Calculated properties

Task: estimate the DFT-HSE06 result for Fe2P3S (No. 6).
Answer: theoretical energy gap 0.00 eV

Q: What does DFT-HSE06 give for a random alloy of Ca0.875Sr0.125SiO3 (P-1)?
A: The theoretical energy gap is 6.52 eV.

Q: What does DFT-r2SCAN give for Hf2NbZn2 (No. 12)?
A: The theoretical energy gap is 0.00 eV.

Task: estimate the DFT-HSE06 result for Rb3Cu2F6 (I4/mmm).
Answer: theoretical energy gap 0.00 eV

Task: estimate the HSE12s result for CH2As4 (No. 1).
Answer: theoretical energy gap 1.40 eV

Task: estimate the DFT-r2SCAN result for La3MgAl2 (P-3m1).
Answer: theoretical energy gap 0.00 eV

Task: estimate the DFT-HSE06 result for CoPdSe4 (No. 14).
Answer: theoretical energy gap 0.00 eV

Q: What does DFT-HSE06 give for YbBi2O4Br (No. 123)?
A: The theoretical energy gap is 2.37 eV.

Task: estimate the DFT-HSE06 result for Sc2Ti4Ga3N3 (No. 15).
Answer: theoretical energy gap 0.00 eV

Task: estimate the r2SCAN+U result for LiFeMoO4Cl (No. 11).
Answer: theoretical energy gap 2.36 eV

Task: estimate the optB88-vdW result for Nb6Cu7 (No. 166) (on the lattice of Nb6Pt7).
Answer: theoretical energy gap 0.00 eV

Task: estimate the DFT-HSE06 result for Cs2MgGe4 (No. 216).
Answer: theoretical energy gap 1.67 eV

Q: What does DFT-HSE06 give for Sb2AlPAs2 (No. 156) (at 3 GPa)?
A: The theoretical energy gap is 0.00 eV.

Task: estimate the DFT-r2SCAN result for BaCuZnSn2 (No. 119).
Answer: theoretical energy gap 0.00 eV

Task: estimate the DFT-r2SCAN result for Y2HfN3 (No. 139).
Answer: theoretical energy gap 0.00 eV

Q: What does DFT-HSE06 give for Li2GeSe3 (No. 44) (+2% biaxial strain in the (001) plane, other dimensions held)?
A: The theoretical energy gap is 1.50 eV.

Task: estimate the DFT-HSE06 result for SrAlAgSn2 (No. 119).
Answer: theoretical energy gap 0.00 eV

Task: estimate the DFT-r2SCAN result for Ca6N3IBr2 (No. 164).
Answer: theoretical energy gap 2.74 eV

Q: What does DFT (LDA) give for InGa2PSb2 (No. 156)?
A: The theoretical energy gap is 0.00 eV.

Q: What does DFT-HSE06 give for MnHf(AsO4)2 (I-4m2)?
A: The theoretical energy gap is 4.12 eV.

Q: What does r2SCAN0 give for Sn4SSe2Te (C2/m)?
A: The theoretical energy gap is 0.22 eV.

Q: What does GLLB-SC give for tetragonal SrZrO3 (at 3 GPa)?
A: The theoretical energy gap is 6.84 eV.

Task: estimate the DFT-HSE06 result for Li4PtTiO6 (C2).
Answer: theoretical energy gap 3.99 eV

Q: What does DFT-PBEsol give for Mg3BN3(1 1 0) (No. 123) (8.7 Å film)?
A: The theoretical energy gap is 0.54 eV.